Within HSE06 with spin–orbit coupling, skutterudite RhP3 is found to have an intrinsic carrier concentration at 300 K of 2e+19 per cm³, an intrinsic carrier concentration at 600 K of 3.7e+19 per cm³ and an intrinsic carrier concentration at 900 K of 6e+19 per cm³.
Within r²SCAN+U+rVV10, MoN2F4 (space group P-1) is found to have a distance to the convex hull of 70 meV/atom and a theoretical density of 3.03 g cm⁻³.
C16H32Co3N6O16S2 (space group P-1) was studied in r²SCAN+rVV10, where its distance between the nearest nitrogen and hydrogen atoms equals 1.02 Å, its distance between the nearest hydrogen and carbon atoms equals 1.09 Å, its distance between the nearest carbon and oxygen atoms equals 1.25 Å, its distance between the nearest nitrogen and carbon atoms equals 1.47 Å, its distance between the nearest oxygen and sulfur atoms equals 1.47 Å and its distance between the nearest cobalt and oxygen atoms equals 2.05 Å.
Within r2SCAN, BeCrCm3S7 (space group P63) is found to have an electric field gradient Vzz at Be of 0.084 ×10²¹ V/m², an asymmetry parameter of the electric field gradient at Be of 0.02, a Be NQCC (absolute value) of 0.108 MHz, a highest nuclear quadrupole resonance frequency of beryllium of 0.054 MHz, an electric field gradient Vzz at Cr of -1.09 ×10²¹ V/m² and an asymmetry parameter of the electric field gradient at Cr of 0.01.